Task: estimate the r2SCAN+rVV10 result for Cs₂Cu₂AuBr₆ in C2/m.
Answer: Vzz at the Cs nucleus 2.71 ×10²¹ V/m², asymmetry parameter of the electric field gradient at Cs 0.01, Cs quadrupolar coupling magnitude 0.224 MHz, highest-frequency Cs NQR line 0.048 MHz, Vzz at the Cu nucleus 6.25 ×10²¹ V/m² and asymmetry parameter of the electric field gradient at Cu 0.57

Q: What does r²SCAN give for ZrTi₂AuC in P4/mmm?
A: The unscreened plasma frequency is 2.71 eV, the Fermi velocity vF (rms) is 3.38 ×10⁵ m/s, the figure of merit ρ0λ is 24.6 ×10⁻¹⁶ Ω m², the ωp,min is 2.63 eV, the maximum plasma energy ħω_p is 2.75 eV and the product of resistivity and electron mean free path along the most favourable axis is 22.8 ×10⁻¹⁶ Ω m².

Task: estimate the r2SCAN shifted to the HSE06 gap result for BaAl₂Ge₂O₈ in C2/c.
Answer: zero-frequency electronic refractive index 1.62, high-frequency relative permittivity 2.61, refractive index at 589 nm 1.63, optical anisotropy Δn in the long-wavelength limit 0.022, birefringence at 589 nm 0.022 and Abbe no. 59

Task: estimate the r2SCAN+rVV10 result for the tetragonal ZrO₂(100)/tetragonal KAgO(110) interface.
Answer: W_sep 1.37 J/m², smallest cross-interface atomic separation 2.16 Å and interface dipole Δ 2.59 eV

Q: What does HSE06+SOC give for Bi₆GeSe₁₀ in R3̄m?
A: The Seebeck coefficient α at 300 K without doping is -114 μV K⁻¹ and the Seebeck coefficient α at 600 K without doping is -96 μV K⁻¹.

Q: What does HSE06 give for the (100) surface of CaTiGeO5 in C2/c (ending in O over O and CaTiGeO, from the bulk band edges)?
A: The surface ionization potential (IP) is 8.11 eV.

Task: estimate the r²SCAN result for Sc6CoGa5 in Cmmm.
Answer: nearest-neighbour Sc–Ga distance 2.80 Å and nearest-neighbour Sc–Co distance 2.83 Å

Task: estimate the HSE06 result for the (100) HfAu₅ surface in C2/m (film thickness 4.4 Å) (remark: doubtful: it includes the strain energy of another functional's geometry).
Answer: E_surf 1.01 J/m²

Task: estimate the LDA result for Ti₆FeRuRh₄ in I4/mmm (remark: doubtful: it includes the strain energy of another functional's geometry).
Answer: Ti₃FeRh₂–Ti₃RuRh₂ mixing energy (P4/mmm endmembers as reference) 4.483 meV/atom

Task: estimate the r2SCAN+rVV10 result for C₄H₁₀Al₃FNO₁₃P₃ in P1̄.
Answer: average QTAIM atomic volume of N 10.9 Å³, average QTAIM atomic volume of H 5.7 Å³, average QTAIM atomic volume of Al 3.4 Å³, average QTAIM atomic volume of C 7.9 Å³, average QTAIM atomic volume of P 2.7 Å³ and average QTAIM atomic volume of O 17.1 Å³

Q: What does r²SCAN give for PtSi₃P₂ in P1?
A: The mh* (43° from a*) is 0.19 m0, the effective mass of holes at 4° to the b-axis is 0.56 m0 and the hole effective mass at 43° from the c axis is 0.69 m0.

Task: estimate the r²SCAN result for ZnGaAlSe₄ in I4̄ (T/K = 600).
Answer: frequency at 50% cumulative lattice thermal conductivity for 100 nm grains 49 1/cm and frequency at 90% cumulative lattice thermal conductivity for 100 nm grains 95 1/cm

Q: What does optB86b-vdW give for MnPd₂Pb in Fm3̄m?
A: The N(E) within ~0.2 eV of EF is 0.520 states/eV per atom, the mean carrier speed at the Fermi energy is 5.896 10⁵ m/s, the spin polarisation of the electronic states near the Fermi level is -9.24 % and the maximum local spin moment is 3.905 μB.

Q: What does r²SCAN give for EuAm₃V₄O₁₆ in P4̄m2?
A: The cell volume per atom is 14.2 Å³ per atom.

Q: What does r2SCAN+rVV10 give for Nb₃S₄ in P1̄?
A: The volumetric mass density is 5.43 g cm⁻³, the energy relative to competing phases is 36 meV/atom, the cohesive energy is 5.94 eV per atom and the N(EF) is 0.26 per eV per atom.

Task: estimate the r²SCAN result for CuW₂O₆ in P4mm.
Answer: volumetric mass density 7.05 g cm⁻³, energy relative to competing phases 52 meV/atom, cohesive energy 6.10 eV per atom and N(EF) 0.07 per eV per atom

Task: estimate the r²SCAN result for Na2MoO4 in Fd-3m.
Answer: high-frequency dielectric constant ε∞ (r2SCAN) 2.81

Task: estimate the r²SCAN result for LaCu₂Si in P6₃/mmc.
Answer: interband imaginary permittivity ε″ at 3 eV 7.4 and interband imaginary permittivity ε″ at 5 eV 7.6

Q: What does vdW-DF3-opt2 give for InGa₂Te₃ in C2/m?
A: The E_exf per unit area is 16.8 meV/Å^2, the depth of the highest occupied state below the vacuum level in an isolated layer is 5.218 eV, the isolated-layer net areal moment density m/A is 0 μB per nm², the computed smallest direct bandgap minus fundamental bandgap of an isolated layer is 0.00 eV and the computed band gap shift of the free-standing single layer relative to the bulk is 0.62 eV.

Q: What does r²SCAN give for Zr₂Be₂Tl in P4/mbm?
A: The magnetization M is 0.00 μ_B/atom.

Q: What does HSE06 give for TiTaRu₄GaGe in P4/mmm?
A: The magnetization M is 0.00 μ_B/atom.

Q: What does HSE06 give for HgCd2Te2Se in Cmc21?
A: The computed energy gap is 1.01 eV.

Q: What does BEEF-vdW give for FeIr3 in Pm-3m?
A: The magnetization M is 0.00 μ_B/atom.

Q: What does r2SCAN+rVV10 give for BiSc₃Te₂ in R3̄m?
A: The incompressibility is 68 GPa.

Task: estimate the PBEsol result for GdZn₂Ge₂ in I4/mmm.
Answer: magnetization M 1.39 μ_B/atom

Task: estimate the PET-OMat-S (machine-learned potential) result for CaPb₂TeO₆ in C2/m.
Answer: wavenumber of the lowest-lying optical phonon at the Brillouin zone centre (negative if imaginary) 15.10 1/cm

Task: estimate the r²SCAN result for SrCrSeO₆ in C2.
Answer: second-order elastic constant C11 273 GPa, second-order elastic constant C12 110 GPa, second-order elastic constant C13 58.3 GPa, second-order elastic constant C22 251 GPa, second-order elastic constant C23 54.8 GPa and second-order elastic constant C33 137 GPa

Q: What does r²SCAN give for Y₃Pd₂Zn₄ in C2/m?
A: The shear modulus G is 24.0 GPa, the modulus of elasticity is 65.4 GPa, the Poisson's ratio (μ) is 0.36, the volumetric mass density is 6.89 g cm⁻³, the inverse volume compressibility is 73.4 GPa and the universal anisotropy index A^U is 0.49.

Task: estimate the HSE12+SOC result for YZn₂GaAl in Imm2.
Answer: computed energy gap 0.00 eV

Q: What does HSE06 give for SrAg₂AlGe in C2?
A: The computed energy gap is 0.00 eV.

Q: What does r²SCAN give for WO₃ in P2₁2₁2₁ (T/K = 300)?
A: The 50% quantile of the κL-weighted phonon frequency distribution is 84 1/cm and the 90% quantile of the κL-weighted phonon frequency distribution is 273 1/cm.

Task: estimate the r2SCAN+U result for Ba2CuMn2F14 in C2/c.
Answer: computed energy gap 1.40 eV